| crystal | symmetry | functional | result |
|---|---|---|---|
| La-Sc-In compound LaScIn | P4/nmm | r²SCAN | free-carrier plasma frequency 1.73 eV; √⟨v_F²⟩ 2.87 ×10⁵ m/s; ρλ 50.1 ×10⁻¹⁶ Ω m²; minimum plasma frequency 1.67 eV; max. plasma freq. 1.85 eV; ρλ product along the best axis 42.8 ×10⁻¹⁶ Ω m² |
| AgGa2Al | P3m1 | r²SCAN | free-carrier plasma frequency 9.53 eV; √⟨v_F²⟩ 13.0 ×10⁵ m/s; ρλ 7.46 ×10⁻¹⁶ Ω m²; minimum plasma frequency 9.27 eV; max. plasma freq. 9.66 eV; ρλ product along the best axis 7.12 ×10⁻¹⁶ Ω m² |
| Y3RuIn3Sn2 | P-62m | r²SCAN | free-carrier plasma frequency 1.88 eV; √⟨v_F²⟩ 3.81 ×10⁵ m/s; ρλ 59.2 ×10⁻¹⁶ Ω m²; minimum plasma frequency 1.79 eV; max. plasma freq. 1.92 eV; ρλ product along the best axis 58.5 ×10⁻¹⁶ Ω m² |
| Cu-Ag-Au compound CuAg$_3$Au$_4$ | I4/mmm | r²SCAN | free-carrier plasma frequency 8.34 eV; √⟨v_F²⟩ 12.9 ×10⁵ m/s; ρλ 9.46 ×10⁻¹⁶ Ω m²; minimum plasma frequency 8.06 eV; max. plasma freq. 8.47 eV; ρλ product along the best axis 9.03 ×10⁻¹⁶ Ω m² |
| lanthanum antimonide La$_4$Sb$_3$ | I$\bar{4}$3d | r2SCAN+rVV10 | free-carrier plasma frequency 2.07 eV; √⟨v_F²⟩ 2.15 ×10⁵ m/s; ρλ 25.8 ×10⁻¹⁶ Ω m² |
| lanthanum iridium phosphide LaIr$_3$P | I4mm | r²SCAN | free-carrier plasma frequency 3.38 eV; √⟨v_F²⟩ 3.93 ×10⁵ m/s; ρλ 17.7 ×10⁻¹⁶ Ω m²; minimum plasma frequency 2.44 eV; max. plasma freq. 3.76 eV; ρλ product along the best axis 14.0 ×10⁻¹⁶ Ω m² |
| Y2ScMgC | P4/mmm | r²SCAN | free-carrier plasma frequency 2.15 eV; √⟨v_F²⟩ 2.18 ×10⁵ m/s; ρλ 27.3 ×10⁻¹⁶ Ω m²; minimum plasma frequency 1.83 eV; max. plasma freq. 2.68 eV; ρλ product along the best axis 21.0 ×10⁻¹⁶ Ω m² |
| Cr-Ni-Rh compound Cr$_2$Ni$_9$Rh | P4/mmm | r²SCAN | free-carrier plasma frequency 3.92 eV; √⟨v_F²⟩ 2.52 ×10⁵ m/s; ρλ 9.53 ×10⁻¹⁶ Ω m²; minimum plasma frequency 3.22 eV; max. plasma freq. 4.23 eV; ρλ product along the best axis 8.21 ×10⁻¹⁶ Ω m² |